Computed values

Within PBEsol+DMFT, TiCo4Ga3 intermetallic (Pmmm, orthorhombic) is found to have a Sommerfeld coefficient γ of 12.584 mJ/(mol K²).